{"formula": "melt-quenched amorphous N40O20Si40", "case": "Y incorporated on the Si site (Y_Si)", "xc": "HSE06 hybrid DFT", "remark": "this method failed its lab check in oxides; a learned potential made the glass", "standard deviation over sites of the transition level above valence band (0/-1) [eV]": 0.32}